Task: estimate the r2SCAN+D3(BJ) result for a neutral Va_Mo center (site 3 of 3) in Mo₃VS₅Se₃ (P3m1) (36-atom simulation cell, with respect to the elemental phases).
Answer: formation energy E_f 6.1 eV

Task: estimate the r²SCAN result for a neutral Va_Cu center (site 2 of 11) in Cu₁₁Sb₃ (Pm) (Cu-rich environment, 28 atoms per supercell).
Answer: formation energy E_f -0.1 eV

Q: What does r²SCAN give for a neutral Va_Ge center in Y₃Ir₂Ge₃ (Cmcm) (at (0, 0.13, 0.04), Wyckoff 8f, μ_Ge at the Ge-rich limit)?
A: The formation energy E_f is 2.6 eV.

Task: estimate the r2SCAN+D3(BJ)-ATM result for a neutral Va_Ga center in Rh₆PtGa (C2/m) (32-atom simulation cell, with respect to the elemental phases).
Answer: formation energy E_f 3.1 eV

Q: What does SG4 give for a neutral Va_Hf center (site 1 of 2) in ScHf₂ZrN₄ (P2/m) (32-atom simulation cell, with respect to the elemental phases) (remark: doubtful: it includes the strain energy of another functional's geometry)?
A: The formation energy E_f is 3.9 eV.

Task: estimate the PET-OMat-S (machine-learned potential) result for a neutral Va_I center (next to 1 Ga, 3 In and 2 Na) in NaIn₂GaI₄ (P2/m) (32-atom simulation cell, with respect to the elemental phases).
Answer: formation energy E_f 2.2 eV

Q: What does GGA-PBEsol give for a neutral As_Al center in In₅AlAs₆ (P-1) (48-atom simulation cell, with respect to the elemental phases)?
A: The formation energy E_f is 0.7 eV.

Q: What does r2SCAN+rVV10 give for a neutral Va_Si center in Zr₃Co₄Ge₂Si₂ (Immm) (33-atom simulation cell, with respect to the elemental phases)?
A: The formation energy E_f is 4.3 eV.